When Zr2Y3N4 (space group #164) is calculated with r²SCAN+rVV10, the layer strain when freed is -0.3 %, the layer spacing in the crystal is 13.97 Å and the shortest contact between layers is 3.73 Å. When the strontium fluoride (111)/Gd3BiO3 (20-1) interface is calculated with r²SCAN+rVV10, the work of separation is 1.03 J/m², the shortest distance across is 2.27 Å and the interface dipole is -3.00 eV. We ran r2SCAN on Ga3Pt4YLa2 (space group #115) and found that its mean Bader charge (La) is 1.64 e, its mean Bader charge (Y) is 1.61 e, its mean Bader charge (Pt) is -1.38 e and its mean Bader charge (Ga) is 0.22 e. When MnY2Ge3 (space group #25) is calculated with r2SCAN, the shear modulus is 42.8 GPa, the Young's modulus is 109 GPa, the Poisson ratio is 0.27, the density is 5.97 g/cm³, the hydrostatic bulk modulus is 77.5 GPa and the universal anisotropy index is 0.27. When dititanium carbide (Ti2C) (space group #164) (double counting: fixed, bands: r2scan, kelvin: 600) is calculated with r²SCAN+DMFT at 600 K with a fixed double counting, paramagnetic, the paramagnet's gap by DMFT is 0.0 eV, the mass enhancement by DMFT is 1.12, the paramagnet's largest lasting local moment along one axis by DMFT is 0.10 μB and the largest instantaneous local moment along one axis by DMFT is 1.54 μB. We ran LDA on the Ag_i^{0} defect in Ag2GeTe3 (space group #8) (30-atom supercell) and found that its density of states within about 0.4 eV of the Fermi level is 0.262 states/eV per atom. We ran r2SCAN on Sr2TaNb4O9 (space group P4/mmm) and found that its bulk modulus is 199 GPa. We ran r2SCAN on YSc2Ag4Si4 (space group Immm) and found that its nearest neighbours (Si–Si) is 2.40 Å, its nearest neighbours (Ag–Si) is 2.51 Å, its nearest neighbours (Sc–Si) is 2.91 Å and its nearest neighbours (Y–Si) is 3.05 Å. When Sc2Pd2O7 (space group #227) is calculated with r2SCAN, the gap slope with pressure is 13.2 meV/GPa, the calculated gap slope with log volume is -2.86 eV, the calculated least direct gap slope with log volume is -3.54 eV and the hydrostatic bulk modulus is 217 GPa. When Cs2RbKI4 (space group Cmmm) is calculated with HSE06, the shear modulus (Hill average) is 4.66 GPa, the Young's modulus (Hill average) is 12.00 GPa, the highest zone-centre vibration of the computed cell is 84.05 cm⁻¹, the energy of mixing from Rb3KI4 and Cs3KI4 in the Cmmm structure is 9.323 meV/atom, the Poisson's ratio (Hill average) is 0.287 and the longitudinal speed of sound in a polycrystal is 2.140 km/s. We ran r2SCAN on InCu6 (space group #148) and found that its states at the Fermi level per eV per atom of its element (Cu 3d) is 0.11, its states at the Fermi level per eV per atom of its element (In 5s) is 0.093 and its states at the Fermi level per eV per atom of its element (In 5p) is 0.46. When the (001) surface of Te2O5 (space group P21) is calculated with r²SCAN+D3, the surface semilocal ionisation energy is 7.64 eV and the surface semilocal electron affinity is 5.16 eV. When Ir4MnCa2Si3 (space group #115) is calculated with r2SCAN, the mean Bader basin volume (Ca) is 12.5 Å³, the mean Bader basin volume (Mn) is 11.6 Å³, the mean Bader basin volume (Ir) is 24.6 Å³ and the mean Bader basin volume (Si) is 11.5 Å³. We ran AM05 on Ni5ZrAs (space group #123) and found that its density of states within about 0.2 eV of the Fermi level is 0.477 states/eV per atom. When lead pyrotantalate (Pb2Ta2O7) (space group #12) is calculated with SG4, the volume is 18.1 Å³ per atom. We ran r2SCAN on BaTa2O11As2 (space group #166) and found that its shear modulus is 50.5 GPa, its Young's modulus is 126 GPa, its Poisson ratio is 0.25, its density is 5.51 g/cm³, its hydrostatic bulk modulus is 75.9 GPa and its universal anisotropy index is 0.72. When Ni2La2GeAs (space group #187) is calculated with SevenNet-l3i5 (machine-learned potential), the formation energy is -0.91 eV per atom. We ran r²SCAN+rVV10 on Sr8P5F (space group #82) and found that its distance to the next valence band is 0.00 eV. We ran r²SCAN + spin-orbit coupling on Mn4Cr3V (space group #47) and found that its orbital moments (spins along c, V) is -0.021 μB and its orbital moments (spins along b, V) is -0.021 μB. When free carriers (electrons) in CdAg2GeTeSe3 (space group #8) is calculated with r²SCAN + spin-orbit coupling (remark: The undoped crystal's own electrons and holes change the coefficient by 10 μV/K or more up to 10¹⁸ per cm³ at 600 K and up to 10¹⁹ at 900 K, and the second set's often at heavier doping and lower temperature too. Those values hang on the gap, and on giving electrons and holes the same relaxation time. r2SCAN usually makes a gap too narrow. HSE06 gives these bands a gap of 0.65 eV), the Seebeck coefficient at 600 K (doping 1e+18 per cm³) is -128 μV/K, the Seebeck coefficient at 600 K (doping 1e+19 per cm³) is -109 μV/K and the Seebeck coefficient at 600 K (doping 1e+20 per cm³) is -65 μV/K. We ran r2SCAN on Tl2TiW3O12 (space group C2) and found that its energy above hull is 0.0 meV/atom, its cohesive energy is 6.02 eV/atom, its density is 7.30 g/cm³ and its formation energy with spin-orbit coupling is -2.274 eV/atom. When a crystalline Nb3Ni electrode on amorphous zirconia, with 7 O/nm² at the interface is calculated with r2SCAN (remark: a learned potential made the glass; this method failed its lab check), the effective work function is 3.741 eV. We ran r2SCAN on V6C3N (space group #146) and found that its colour CIELAB (L*) is 80, its colour CIELAB (a*) is 0.00, its colour CIELAB (b*) is 3 and its colour CIELAB (C*) is 3. When gadolinium zirconate (Gd2Zr2O7) (space group #12) is calculated with r2SCAN, the electron density of states mass is 0.59 m_e, the effective density of conduction states at 300 K is 1.1e+19 per cm³, the distance to the next conduction band of its spin is 0.45 eV, the hole mass is 2.6 m_e, the hole density of states mass is 4.2 m_e and the effective density of valence states at 300 K is 2.2e+20 per cm³.